Computed values

| Crystal | Symmetry | Theory | Result |
|---|---|---|---|
| Cm$_2$GeBr$_2$ | P$\bar{3}$m1 | r²SCAN+rVV10 | electron mass (in the ab plane) 0.28 m_e; electron mass (along c) 1.2 m_e |
| ordered BeHg$_{0.5}$Zn$_{1.5}$Te$_3$ | P3m1 | PBEsol | elastic Debye temperature 221.5 K |